Calculated properties

Crystal, Symmetry, Theory, Result
Cs3Mn2SnBr9, P-3m1, r2SCAN+U+rVV10, energy above the convex hull 20 meV per atom; mass density 4.47 g cm⁻³; formation energy with SOC -1.522 eV/atom
FrNa2TaSe4, I-42m, r2SCAN+rVV10, energy above the convex hull 30 meV per atom; mass density 4.80 g cm⁻³; formation energy with SOC -1.196 eV/atom
Ba5Bi4, Cmce, r2SCAN+rVV10, energy above the convex hull 0.0 meV per atom; E_coh 3.56 eV/atom; mass density 6.59 g cm⁻³; formation energy with SOC -1.177 eV/atom
CuMg(SeO3)2, C2/m, r2SCAN+U, energy above the convex hull 41 meV per atom; mass density 4.18 g cm⁻³
TlCdCo2Cl8, P-1, r2SCAN+U+rVV10, energy above the convex hull 129 meV per atom; mass density 4.00 g cm⁻³; formation energy with SOC -0.969 eV/atom
Rb3NaAu2Sb2, Pm, r2SCAN+rVV10, energy above the convex hull 27 meV per atom; E_coh 2.64 eV/atom; mass density 5.62 g cm⁻³; formation energy with SOC -0.525 eV/atom
CaVF6, P-1, r2SCAN+U, energy above the convex hull 0.0 meV per atom; mass density 2.83 g cm⁻³
Ba2CeBe2P4, C2/m, r²SCAN, energy above the convex hull 44 meV per atom; E_coh 4.34 eV/atom; mass density 4.45 g cm⁻³
Cs3Pa3US8, R-3m, r2SCAN+rVV10, energy above the convex hull 48 meV per atom; E_coh 5.34 eV/atom; mass density 5.69 g cm⁻³; formation energy with SOC -1.763 eV/atom
SrHf4N6, Cmcm, r²SCAN, energy above the convex hull 0.0 meV per atom; E_coh 6.91 eV/atom; mass density 10.24 g cm⁻³; formation energy with SOC -1.820 eV/atom
Ba4Se3, R-3m, r2SCAN+rVV10, energy above the convex hull 45 meV per atom; E_coh 4.44 eV/atom; mass density 4.52 g cm⁻³
MgSO4·11H2O, P-1, r2SCAN+rVV10, energy above the convex hull 2 meV per atom; E_coh 3.78 eV/atom; mass density 1.57 g cm⁻³